compound, space group, system, functional, remark, result
thortveitite-type magnesium pyroarsenate, -, electrons in the conduction band, HSE06 + spin-orbit coupling, -, largest ratio of power factor to scattering time at room temperature 2.6 ×10¹⁰ W/(m K² s); largest ratio of power factor to scattering time at 600 K 7.4 ×10¹⁰ W/(m K² s); largest ratio of power factor to scattering time at 900 K 13 ×10¹⁰ W/(m K² s)
monoclinic LiGaBr4 (lithium tetrabromogallate), #14, electrons in the conduction band, r2SCAN + spin-orbit coupling, -, largest ratio of power factor to scattering time at room temperature 3.0 ×10¹⁰ W/(m K² s); largest ratio of power factor to scattering time at 600 K 7.6 ×10¹⁰ W/(m K² s); largest ratio of power factor to scattering time at 900 K 13 ×10¹⁰ W/(m K² s)
Ba(OH)2, P21/c, electrons, r2SCAN + spin-orbit coupling, -, largest ratio of power factor to scattering time at room temperature 2.7 ×10¹⁰ W/(m K² s); largest ratio of power factor to scattering time at 600 K 7.4 ×10¹⁰ W/(m K² s); largest ratio of power factor to scattering time at 900 K 13 ×10¹⁰ W/(m K² s)
Ba4Zr3TiO12, I4mm, electrons, HSE06 + spin-orbit coupling, -, peak τ-scaled power factor σS²/τ at room temperature under the constraint abs(S) ≥ 100 μV K⁻¹ 15 ×10¹⁰ W/(m K² s)
Cs2Al2O(AsO4)2, P-1, holes, r2SCAN + spin-orbit coupling, "The holes are so heavy that they may hop rather than move in bands, which the calculation assumes", largest ratio of power factor to scattering time at room temperature 6.1 ×10¹⁰ W/(m K² s); largest ratio of power factor to scattering time at 600 K 6.8 ×10¹⁰ W/(m K² s); largest ratio of power factor to scattering time at 900 K 6.9 ×10¹⁰ W/(m K² s)
cubic IrSb3 (iridium triantimonide), #204, p-type conduction, r2SCAN + spin-orbit coupling, "The undoped crystal's own electrons and holes change the coefficient by 10 μV/K or more up to 10¹⁸ per cm³ at 600 K and up to 10¹⁸ at 900 K, and the second set's often at heavier doping and lower temperature too. Those values hang on the gap, and on giving electrons and holes the same relaxation time. HSE06 gives these bands a gap of 0.70 eV", peak τ-scaled power factor σS²/τ at 900 K under the constraint abs(S) ≥ 100 μV K⁻¹ 5.6 ×10¹⁰ W/(m K² s)
LiSrSb, Pnma, holes, HSE06 + spin-orbit coupling, -, peak τ-scaled power factor σS²/τ at room temperature under the constraint abs(S) ≥ 100 μV K⁻¹ 2.7 ×10¹⁰ W/(m K² s)
SrSnSe2, Cm, holes, HSE06 + spin-orbit coupling, -, peak τ-scaled power factor σS²/τ at room temperature under the constraint abs(S) ≥ 100 μV K⁻¹ 2.9 ×10¹⁰ W/(m K² s); peak τ-scaled power factor σS²/τ at 600 K under the constraint abs(S) ≥ 100 μV K⁻¹ 11 ×10¹⁰ W/(m K² s); peak τ-scaled power factor σS²/τ at 900 K under the constraint abs(S) ≥ 100 μV K⁻¹ 52 ×10¹⁰ W/(m K² s)
monoclinic CuSrSbTe3, #11, p-type conduction, r2SCAN + spin-orbit coupling, "The undoped crystal's own electrons and holes change the coefficient by 10 μV/K or more up to 10¹⁹ per cm³ at 600 K and up to 10²⁰ at 900 K, and the second set's often at heavier doping and lower temperature too. Those values, of which some even have their sign reversed, hang on the gap, and on giving electrons and holes the same relaxation time. r2SCAN usually makes a gap too narrow. HSE06 gives these bands a gap of 0.89 eV", largest ratio of power factor to scattering time at room temperature 13 ×10¹⁰ W/(m K² s); largest ratio of power factor to scattering time at 600 K 17 ×10¹⁰ W/(m K² s); largest ratio of power factor to scattering time at 900 K 18 ×10¹⁰ W/(m K² s)
gunningite (ZnSO4·H2O), -, p-type conduction, r2SCAN + spin-orbit coupling, -, largest ratio of power factor to scattering time at room temperature 8.8 ×10¹⁰ W/(m K² s); largest ratio of power factor to scattering time at 600 K 17 ×10¹⁰ W/(m K² s); largest ratio of power factor to scattering time at 900 K 20 ×10¹⁰ W/(m K² s)
monoclinic Li2ZrF6 (lithium hexafluorozirconate), #15, electrons in the conduction band, r2SCAN + spin-orbit coupling, "The electrons are so heavy that they may hop rather than move in bands, which the calculation assumes", largest ratio of power factor to scattering time at room temperature 8.1 ×10¹⁰ W/(m K² s); largest ratio of power factor to scattering time at 600 K 7.5 ×10¹⁰ W/(m K² s); largest ratio of power factor to scattering time at 900 K 6.4 ×10¹⁰ W/(m K² s)
BiB4O6(OH)3, P-1, holes, HSE06 + spin-orbit coupling, -, largest ratio of power factor to scattering time at room temperature 8.0 ×10¹⁰ W/(m K² s); largest ratio of power factor to scattering time at 600 K 12 ×10¹⁰ W/(m K² s); largest ratio of power factor to scattering time at 900 K 14 ×10¹⁰ W/(m K² s)
trigonal TaAl3Sr3Si2O14, #150, electrons in the conduction band, HSE06 + spin-orbit coupling, -, largest ratio of power factor to scattering time at room temperature 14 ×10¹⁰ W/(m K² s); largest ratio of power factor to scattering time at 600 K 12 ×10¹⁰ W/(m K² s); largest ratio of power factor to scattering time at 900 K 9.9 ×10¹⁰ W/(m K² s)
rhombohedral PtZnSr3O6, #167, electrons in the conduction band, HSE06 + spin-orbit coupling, -, largest ratio of power factor to scattering time at room temperature 14 ×10¹⁰ W/(m K² s); largest ratio of power factor to scattering time at 600 K 22 ×10¹⁰ W/(m K² s); largest ratio of power factor to scattering time at 900 K 25 ×10¹⁰ W/(m K² s)
Ag2Te2O7, Imma, holes, HSE06 + spin-orbit coupling, "The holes are so heavy that they may hop rather than move in bands, which the calculation assumes", largest ratio of power factor to scattering time at room temperature 11 ×10¹⁰ W/(m K² s); largest ratio of power factor to scattering time at 600 K 14 ×10¹⁰ W/(m K² s); largest ratio of power factor to scattering time at 900 K 15 ×10¹⁰ W/(m K² s)
monoclinic C4H10CaN2O10, #15, electrons in the conduction band, HSE06 + spin-orbit coupling, "The electrons are so heavy that they may hop rather than move in bands, which the calculation assumes", largest ratio of power factor to scattering time at room temperature 5.2 ×10¹⁰ W/(m K² s)